Calculated properties

According to DFT (PBE), Bi8S7Te5 (space group R3m) has a total spin moment of 0.00 μB per formula unit.

According to DFT (PBEsol), CoFe2Pt3 (space group P2/m) (remark: another spin order may be lower) has a total magnetic moment per formula unit of 8.75 μB.

At the DFT-LDA level, Ba4O12Ru3Ti (space group R-3m) (remark: other calculations of this phase find no net moment) shows a magnetic moment per formula unit of 1.36 μB.

According to HSE06+D3, FeI2 (space group P-3m1) (remark: D3 may have made this false; in its own antiferromagnetic order) has a magnetic moment of 0.00 μB/formula unit.

At the r²SCAN+U level, Cd4CoMo12O48Zn7 (space group P1) (remark: the magnetic order is undecided) shows a magnetic moment of 3.00 μB per formula unit.

At the r²SCAN+rVV10 level, As4CuIr (space group P2/m) shows a total magnetic moment of 0.00 μB per formula unit.

According to PBEsol+U+SOC, EuFe2P2 (space group I4/mmm) (remark: other calculations of this phase find no net moment) has a total magnetic moment of 6.96 μB/formula unit.

At the WC level, GaRh3 (space group Fm-3m) shows a total magnetic moment per formula unit of 0.00 μ_B.

According to r2SCAN meta-GGA, Ta7Al (space group Pm-3) has a net magnetic moment of 0.00 μB per formula unit.

At the r2SCAN meta-GGA level, La5O12Pt2 (space group C2/m) shows a total spin moment per formula unit of 1.00 μB.

At the DFT (PBE) level, CrHfN3Ti (space group Imm2) (remark: another spin order may be lower) shows a net magnetic moment of 1.96 μB per formula unit.

According to r²SCAN+rVV10, B2Co5Sc2Ti (space group P4/mbm) has a net moment per formula unit of 0.22 μB.

At the HSEsol level, HfVI6 (space group C2/m) shows a magnetic moment of 0.00 μB/formula unit.

According to r2SCAN meta-GGA, BiS3Sc (space group Pnma) has a magnetic moment per formula unit of 0.00 μB.

According to r2SCAN meta-GGA, Co5NiPt2 (space group Pbam) has a magnetic moment of 11.31 μB per formula unit.

At the r²SCAN+U+rVV10 level, Cd3VCl8 (space group R-3m) shows a magnetic moment per formula unit of 0.00 μB.